compound & space group & method & Poisson's ratio from the Hill-averaged bulk and shear moduli & longitudinal wave speed c$_{L}$ in a polycrystal [km/s] & v$_{t}$ (polycrystal) [km/s] & Debye temperature (elastic) [K] \\
\hline
Pd$_{3}$Al & Pm$\bar{3}$m, No. 221 & DFT (r2SCAN) & 0.367 & 5.075 & 2.322 & 319.2 \\